First-principles data

Compound & Space group & lab value & Functional & Result \\
\hline
orthorhombic CrAs & - & ordered moment = 1.7 μB (MnP type, for Cr, double helical order) & RPBE & spin contribution to the Cr magnetic moment 2.51 Bohr magnetons; spin contribution to the As magnetic moment 0.08 Bohr magnetons \\
L12 CrPt3 & #221 & ordered moment = 2.22 μB (for Cr, 300 K, ordered alloy), ordered moment = 0.27 μB (Cu3Au type, for Pt, ordered state) & RPBE & spin contribution to the Cr magnetic moment 2.84 Bohr magnetons; spin contribution to the Pt magnetic moment 0.07 Bohr magnetons \\
Cr7C3 & Pnma & - & r2SCAN-L & spin contribution to the Cr magnetic moment 0.00 Bohr magnetons \\